[r2SCAN meta-GGA] Nb3S4 in P63/m: cell volume per atom = 19 A^3/atom